Simulation summary

Task: estimate the HSE06 hybrid DFT result for AgMn2InSe4 [I-42m].
Answer: electronic permittivity 6.07, refractive index 2.46, birefringence 0.005, reflectance below the gap 0.179 and electronic polarisability 31.2 Å³ per formula unit

Q: What does r2SCAN meta-GGA give for Cd5OS4 [I-4, #82]?
A: The electronic permittivity is 5.71.

Q: What does HSE06 hybrid DFT give for Bi2GeO5 [Cmc21, #36]?
A: The electronic permittivity is 4.60, the refractive index is 2.15, the birefringence is 0.086, the reflectance below the gap is 0.133 and the electronic polarisability is 15.3 Å³ per formula unit.

Q: What does r2SCAN meta-GGA give for SnCuYS3 [P21/m, #11]?
A: The electronic permittivity is 8.10, the ionic permittivity is 12.6, the refractive index is 2.85, the birefringence is 0.094, the reflectance below the gap is 0.230 and the electronic polarisability is 22.2 Å³ per formula unit.